| crystal | symmetry | case | functional | remark | result |
|---|---|---|---|---|---|
| AgGa4 | Imma | - | r2SCAN | - | PDOS(E_F) of silver 4d orbitals per eV per atom of Ag 0.075; PDOS(E_F) of gallium 4s orbitals per eV per atom of Ga 0.13; PDOS(E_F) of gallium 4p orbitals per eV per atom of Ga 0.27 |
| CsIrSe2 | P63/mmc | - | LDA | - | effective mass of electrons 0.30 m_e |
| RbLiHfS3 | #63 | antisite Li on the Rb sublattice | DD-RSH-CAM | further charges may be stable | transition level ε(+2/0) measured from the VBM 0.42 eV; transition level ε(+2/0) measured down from the CBM 2.70 eV |
| intermetallic Y₄Co₄Al | C2/m | - | r2SCAN | - | Drude plasma frequency 1.65 eV; rms Fermi velocity ⟨v_F²⟩^(1/2) 1.69 ×10⁵ m/s; ρ_0 × λ 33.0 ×10⁻¹⁶ Ω m²; lowest free-carrier plasma energy 1.51 eV; maximum plasma frequency 1.77 eV; resistivity × MFP along the best axis 29.9 ×10⁻¹⁶ Ω m² |
| BiSO₃F | P2₁/m | (010) slab, 3.5 Å thick film | HSE12+SOC | - | E_vac − E_VBM 7.31 eV |
| Au4In3Sb3 | P3m1 | - | r2SCAN | - | per-atom electron population of the occupied Au(5d) states 9.6; centroid of the occupied Au 5d PDOS (E_F = 0) -5.22 eV; per-atom electron population of the occupied In(5s) states 1.3; centroid of the occupied In 5s PDOS (E_F = 0) -5.54 eV; per-atom electron population of the occupied In(5p) states 1.9; centroid of the occupied In 5p PDOS (E_F = 0) -4.01 eV |
| Sc₈C₃NSe₃ | R-3m | - | r2SCAN | - | rigidity modulus 82.7 GPa; modulus of elasticity in tension 200 GPa; Poisson's ratio σ 0.21; D_calc 4.30 g cm⁻³; bulk modulus of elasticity 116 GPa; universal anisotropy index (5G_V/G_R + K_V/K_R − 6) 0.11 |
| silver mercury chloride (AgHgCl₄) | P2₁/c | - | HSE06 | - | theoretical band gap 1.30 eV |
| PuHI₂ | R3m | - | r²SCAN+rVV10 | - | conduction-band effective mass parallel to the ab plane 6.7 m_e |
| cerium osmium rhodium boride (CeOs₂RhB₂) | Cmmm | - | r2SCAN | - | D_calc 13.34 g cm⁻³; decomposition energy (negative if stable) 19 meV per atom; E_coh per atom 6.88 eV/atom; N(E_F) 0.78 per eV per atom |
| LaV₂O₆(IO₃) | Pbcm | La_V, on the 4c site with fractional coordinates (0.47, 0.25, 0) | HSE06 | - | transition level ε(+2/+1) measured from the VBM 1.09 eV; transition level ε(+2/+1) measured down from the CBM 2.87 eV |
| P6₃/mmc Dy(10-11)/Fm-3m CaTe(100) contact | - | - | r²SCAN+rVV10 with HSE06 band edges | this method failed a lab check: a barrier's change between two metals on one substrate; 4f levels left out | electron barrier height 0.12 eV; hole barrier height 1.91 eV |